First-principles data

Hf3Ru2Pd in P4/mmm
functional: r²SCAN
volume of the unit cell (Z = 1): 103.8 Å³

TaWNbC3 in P3m1
functional: MACE-MPA-0 (machine-learned potential)
cell volume: 66.24 Å³
number of atoms in the cell: 6